| Crystal | Symmetry | System | Functional | Result |
|---|---|---|---|---|
| orthorhombic BeGeBr4 | Cmcm, No. 63 | - | HSE06 | calculated smallest direct gap 4.03 eV; calculated electronic band gap Eg with SOC included 3.95 eV |
| triclinic FeGa2Se3S | P1, No. 1 | - | r²SCAN | average QTAIM charge of Fe 1.00 e; average QTAIM charge of Ga 1.13 e; average QTAIM charge of Se -0.77 e; average QTAIM charge of S -0.93 e |
| tetragonal MnAu2 | I4/mmm, No. 139 | - | PBEsol | ħω_p (majority spin) 5.8 eV; N(EF) for majority spin 0.15 per eV per atom; EPC constant λ (majority spin) 0.15; majority-spin transport electron-phonon coupling constant 0.14; ħω_p (minority spin) 2.9 eV; minority-spin electronic density of states N_↓(EF) 0.15 per eV per atom |
| tetragonal AgCuIn2Te4 | I-42m, No. 121 | electrons as charge carriers | HSE06 + spin-orbit coupling | peak thermoelectric power factor per relaxation time at 300 K 3.5 ×10¹⁰ W/(m K² s); peak thermoelectric power factor per relaxation time at 600 K 12 ×10¹⁰ W/(m K² s); peak thermoelectric power factor per relaxation time at 900 K 24 ×10¹⁰ W/(m K² s) |
| orthorhombic Rb2LiPSe4 | Fddd, No. 70 | - | r2SCAN+rVV10 | splitting of the top two valence bands 0.00 eV |
| monoclinic monocalcium gallate | - | Mg on the Ga site, crystallographic site 4e at (0.24, 0.06, 0.37), synthesis conditions most favoring the defect | r2SCAN with HSE06 band edges | E_form at the VBM (q = +2) 1.07 eV; E_form at the VBM (q = +1) 1.90 eV; E_form at the VBM (q = 0) 2.83 eV; E_form at the VBM (q = -1) 3.95 eV |
| rhombohedral Ba2Pd2Au15 | R-3m, No. 166 | - | r²SCAN | reflectance (λ = 450 nm) 46 %; reflectance (λ = 550 nm) 56 %; reflectance (λ = 633 nm) 60 %; reflectance (λ = 650 nm) 60 % |
| HfW2O8 | P213 | N on O's site, site 12b at 0.04 0.81 0.82, in the growth that favours it most | r2SCAN with HSE06 band edges | E_form at the VBM (q = +3) -2.43 eV; E_form at the VBM (q = +2) -0.45 eV; E_form at the VBM (q = 0) 3.80 eV; E_form at the VBM (q = -1) 5.93 eV |
| orthorhombic Rh3In2Ga | Cmmm, No. 65 | - | r²SCAN | single-crystal elastic constant C11 265 GPa; single-crystal elastic constant C12 121 GPa; single-crystal elastic constant C13 162 GPa; single-crystal elastic constant C22 267 GPa; single-crystal elastic constant C23 157 GPa; single-crystal elastic constant C33 215 GPa |
| orthorhombic Ni2Ir | Cmcm, No. 63 | - | r²SCAN | T_Curie 461 K; mean-field critical temperature 620 K; Curie–Weiss θ 617 K; magnon band width 699 meV |
| tetragonal V2MoSi2 | P4/mbm, No. 127 | - | r²SCAN | mean atomic volume 13.4 Å^3/atom |
| monoclinic Ag2CuRuO4 | P2/m, No. 10 | - | r2SCAN+U | magnetization M 0.00 μB per atom |
| ZrCu2Ga | Fm-3m | -2.25% uniaxial strain along [111], other dimensions held | r²SCAN | D(E) averaged from about 0.2 eV below to about 0.2 eV above EF 0.277 states/eV per atom; ⟨vF⟩ 7.935 10⁵ m/s; energy difference ΔE with respect to the unstrained lattice 5.602 meV atom⁻¹; axial stress under uniaxial loading (tensile positive) -5.763 GPa |
| stannite Ag2ZnSiS4 | - | - | PET-OMAD-S (machine-learned potential) | formation energy -0.49 eV per atom |
| rhombohedral La2Mg16Bi | R3m, No. 160 | - | r²SCAN | average QTAIM charge of La 1.15 e; average QTAIM charge of Bi -1.96 e |
| orthorhombic strontium metaniobate | Pbam, No. 55 | - | r2SCAN + spin-orbit coupling | spin-orbit-induced spin splitting in the valence band 0.00 meV; spin-splitting parameter α of the valence band 0.00 eV Å; conduction-band spin splitting Δc 0.00 meV; spin-splitting strength α in the conduction band 0.00 eV Å |
| cubic WMo2Cr | F-43m, No. 216 | -0.75% equibiaxial strain in (001) | PBEsol | softest optical mode frequency at q = 0 (negative if unstable) 185.6 cm-1 |
| triclinic La3NiGeS7 | P1, No. 1 | - | r²SCAN | valence-band separation Ev1 − Ev2 within the VBM spin channel 0.01 eV |
| rhombohedral Tl2BaS2 | R-3m, No. 166 | - | r2SCAN+rVV10 shifted to the HSE06 gap | calculated onset–gap separation (E_onset − E_gap) 0.38 eV; direct optical absorption onset E_onset at 10 μm⁻¹ 3.28 eV; α_direct at λ = 589 nm 0.00 per μm; η_max of an ideal 0.5 μm thick solar cell (direct transitions only) 11.0 % |
| tetragonal Nb3MnFe2 | P4/mmm, No. 123 | - | SevenNet-l3i5 (machine-learned potential) | mean atomic volume 14.2 Å^3/atom |
| orthorhombic CuInHfSeS2 | Cmcm, No. 63 | - | r²SCAN | formation energy relative to the convex hull 105 meV atom⁻¹; atomisation energy per atom 4.54 eV per atom; mass density 6.25 g/cm³; DFT+SOC formation energy -1.020 eV per atom |
| Nb7Au | P4/mmm | at 4 GPa | GFN1-xTB (tight binding) | softest optical mode frequency at q = 0 (negative if unstable) 61.69 cm-1 |
| zinc-blende SiGe | F-43m | interstitial H, an ordered alloy | HSE06 | metastable (+/0) thermodynamic transition level above the valence band edge 0.80 eV; metastable (+/0) thermodynamic transition level below the conduction band edge 0.30 eV; metastable (0/−) thermodynamic transition level above the valence band edge 0.19 eV; metastable (0/−) thermodynamic transition level below the conduction band edge 0.91 eV |
| monoclinic Sr6Se5S | C2/m, No. 12 | T = 600 K | r2SCAN+rVV10 | grain-interior phonon thermal conductivity parallel to a at 100 nm grain size 3.3 W/m·K; b-axis κph within one 100 nm crystallite 3.0 W/m·K; lattice thermal conductivity κL of an individual 100 nm crystallite along the c axis 3.3 W/m·K |